{"compound": "Ba-Sr-Ca-Au compound Ba₂SrCaAu", "space_group": "#123", "method": "r²SCAN", "modulus of the strontium nuclear quadrupole coupling e²Qq/h [MHz]": 49.4, "highest nuclear quadrupole resonance frequency of strontium [MHz]": 8.24, "main component Vzz of the EFG tensor at Ca [×10²¹ V/m²]": 0.00}